Calculated properties

1. Zn12Mo [Im-3]: GGA-PBEsol volume of the unit cell 387.2 Å³, number of formula units Z 2
2. Ta2Sn3S2Se8 [P3m1]: rev-vdW-DF2 volume of the conventional unit cell (15 atoms) 359.3 Å³
3. SnPbGe2Te4 [Cm]: HSE unit cell volume 492.3 Å³, number of formula units Z 2
4. CuScSrTe3 [Cmcm]: r²SCAN cell volume 673.3 Å³, number of atoms in the cell 24, volume per atom 28.05 Å³
5. AgHgPS3 [Cc]: GGA-PBEsol volume of the conventional unit cell (24 atoms) 503.8 Å³
6. SnMnAg2 [Fm-3m]: TPSS cell volume V (16 atoms) 289.0 Å³
7. Sc2Sr2O5 [C2/m]: r²SCAN unit-cell volume 266.6 Å³, number of atoms in the cell 18
8. RuLuB [P-62m]: GGA-PBEsol unit cell volume (9 atoms) 123.1 Å³, volume per atom 13.68 Å³